Calculated properties

[GGA-PBE] Ruddlesden-Popper barium orthoplumbate: cell volume (14 atoms) = 259.0 Å³
[r²SCAN] TiTaMoAl5 (P4/mmm): unit cell volume (Z = 1) = 125.7 Å³, volume per atom = 15.71 Å³
[SevenNet-l3i5 (machine-learned potential)] Ta2Co2AlSb (No. 122): conventional cell volume = 409.2 Å³, number of atoms in the cell = 24, volume per atom = 17.05 Å³
[r²SCAN] MgCdO2 (P3m1): conventional cell volume (4 atoms) = 56.01 Å³
[optB86b-vdW] BiCl (P-3m1): volume of the unit cell = 482.2 Å³, number of atoms in the cell = 12
[SevenNet-0 (machine-learned potential)] VSn3 (No. 139): conventional cell volume (8 atoms) = 189.0 Å³
[r2SCANh] Mg26GeSe27 (No. 225): unit cell volume = 4426 Å³, number of formula units Z = 4
[AM05] TaRu5Al4 (No. 123): unit cell volume (Z = 1) = 136.8 Å³
[PET-OMat-S (machine-learned potential)] GaBAl2As2Sb2 (No. 8): volume of the unit cell (16 atoms) = 380.7 Å³, volume per atom = 23.79 Å³
[GGA-PBE] TiZr2Se6 (No. 71): unit-cell volume = 412.3 Å³, number of atoms in the cell = 18
[r²SCAN] Ge5S2SeTe2 (No. 166): volume of the conventional unit cell (hexagonal axes) = 684.1 Å³, number of formula units Z = 3
[r2SCAN+U] α-molybdenum trioxide (No. 62): unit cell volume = 207.5 Å³, number of formula units Z = 4, volume per atom = 12.97 Å³
[GGA-PBEsol] V2CrB6 (No. 191): unit cell volume = 68.31 Å³, number of atoms in the cell = 9, volume per atom = 7.590 Å³
[GGA-PBEsol] Sr2NbTiO6 (No. 123): unit cell volume (10 atoms) = 124.2 Å³
[r²SCAN] Ba10LaEu (No. 139): unit-cell volume = 1457 Å³, number of formula units Z = 2
[rev-vdW-DF2] antimony oxysulfide (No. 129): volume of the conventional unit cell (10 atoms) = 202.4 Å³
[MACE-MPA-0 (machine-learned potential)] Ca2CrO4 (No. 139): conventional cell volume = 170.8 Å³, number of formula units Z = 2
[r²SCAN] TiCrRu4Ir2 (No. 65): conventional cell volume (16 atoms) = 218.9 Å³, volume per atom = 13.68 Å³
[GGA-PBEsol] CsRbNa4AsP (No. 5): unit cell volume = 996.8 Å³, number of formula units Z = 4
[r²SCAN] TiFe40Zn7 (No. 8): cell volume = 1161 Å³, number of atoms in the cell = 96, volume per atom = 12.09 Å³
[PET-OMat-S (machine-learned potential)] Ti2NP (No. 194): volume of the conventional unit cell = 98.09 Å³, number of atoms in the cell = 8
[rev-vdW-DF2] WMo3S2Te6 (No. 44): unit cell volume = 566.3 Å³, number of atoms in the cell = 24
[r2SCAN+U] Co2F7 (P1): volume of the conventional unit cell (Z = 1) = 112.0 Å³
[OFR2] HfZr2Ga2 (No. 127): cell volume = 192.0 Å³, number of formula units Z = 2
[SevenNet-l3i5 (machine-learned potential)] ZrTaTi6Si8 (No. 25): unit cell volume (Z = 1) = 246.3 Å³
[Stillinger-Weber (force field)] 15R-zinc sulfide (No. 160): cell volume V (hexagonal axes) = 592.4 Å³, number of atoms in the cell = 30, volume per atom = 19.75 Å³
[SevenNet-0 (machine-learned potential)] SnSiO4 (Pc): volume of the conventional unit cell = 222.2 Å³, number of formula units Z = 2
[GGA-PBEsol] Mg2Cd2HgTe3Se2 (C2): cell volume V = 624.8 Å³, number of formula units Z = 2
[GGA-PBEsol] GdFeO3-type lanthanum titanium trioxide: volume of the conventional unit cell = 240.9 Å³, number of atoms in the cell = 20, volume per atom = 12.04 Å³
[r²SCAN] YZnSn (No. 194): volume of the unit cell = 277.6 Å³, number of atoms in the cell = 12
[r²SCAN] YNi2SiP (Fmm2): unit cell volume (Z = 4) = 285.9 Å³, volume per atom = 14.30 Å³
[r²SCAN] Cs2Ga2As2O7 (Imm2): unit cell volume = 511.2 Å³, number of atoms in the cell = 26